DFT results

compound & symmetry & system & functional & remark & result \\
\hline
MgIn2SnAs4 & I-42m & Zn on In's site & HSE & - & E(0/-) - E_VBM 0.03 eV; E_CBM - E(0/-) 0.89 eV \\
Ba2MgBi2 & Cmc21 & La on Ba's site, site 4a at 0 0.03 0 & DD-RSH-CAM & further charges may be stable & E(+/0) - E_VBM 1.06 eV; E_CBM - E(+/0) 0.00 eV \\
triclinic Te2O3F2 & #2 & N(O) defect, Wyckoff site 2i, x = 0.39, y = 0.15, z = 0.07 & HSE & - & E(+/0) - E_VBM 1.31 eV; E_CBM - E(+/0) 3.35 eV; E(0/-) - E_VBM 1.44 eV; E_CBM - E(0/-) 3.22 eV \\
zinc-blende InAs & F-43m & Se on As's site & HSE & further charges may be stable & E(+/0) - E_VBM 0.43 eV; E_CBM - E(+/0) 0.00 eV \\
orthorhombic CaIn2S4 & #66 & In(S) defect, 8l site at (0.21, 0.93, 0) & HSE & further charges may be stable & E(-/3-) - E_VBM 3.00 eV; E_CBM - E(-/3-) 0.11 eV \\
orthorhombic Ca4As3 & #55 & Se(As) defect, Wyckoff site 8i, x = 0.16, y = 0.18, z = 0.23 & HSE & further charges may be stable & E(+/0) - E_VBM 1.03 eV; E_CBM - E(+/0) 0.09 eV \\
triclinic Na4GeO4 & #2 & Al(Ge) defect & HSE & further charges may be stable & E(+/0) - E_VBM 0.40 eV; E_CBM - E(+/0) 4.26 eV; E(0/-) - E_VBM 1.72 eV; E_CBM - E(0/-) 2.94 eV \\
cubic ZnTe & #216 & Te(Zn) defect & DD-RSH-CAM & - & E(-/2-) - E_VBM 1.72 eV; E_CBM - E(-/2-) 1.08 eV \\